Formula & Symmetry & Method & Highest principal index of refraction & max. principal BEC of Ta [e] \\
\hline
Ta$_3$O$_7$F & #35 & derived from perturbation theory for the dielectric response (r2SCAN) & 2.48 & 9.71 \\